[r²SCAN+U] MnCrSb2O8 (Cmmm), at 600 K: lattice contribution to the thermal conductivity along a within one grain of size 100 nm = 8.2 W/mK, phonon thermal conductivity in the b direction inside one 100 nm grain = 5.3 W/mK, lattice thermal conductivity along the c axis within a single 100 nm grain = 13 W/mK
[DFT (r2SCAN)] Cd2SnSiP4 (I-4), at 300 K: lattice contribution to the thermal conductivity along a within one grain of size 100 nm = 3.7 W/mK, phonon thermal conductivity in the b direction inside one 100 nm grain = 3.7 W/mK, lattice thermal conductivity along the c axis within a single 100 nm grain = 3.1 W/mK
[DFT (r2SCAN)] F6MgZn2 (P-31m), evaluated at temperature T = 300 K: lattice contribution to the thermal conductivity along a within one grain of size 100 nm = 4.6 W/mK, phonon thermal conductivity in the b direction inside one 100 nm grain = 4.6 W/mK, lattice thermal conductivity along the c axis within a single 100 nm grain = 4.5 W/mK
[r²SCAN+U] SrCoAs2O7 (P21/c), at 300 K: lattice contribution to the thermal conductivity along a within one grain of size 100 nm = 2.1 W/mK, phonon thermal conductivity in the b direction inside one 100 nm grain = 1.9 W/mK, lattice thermal conductivity along the c axis within a single 100 nm grain = 1.8 W/mK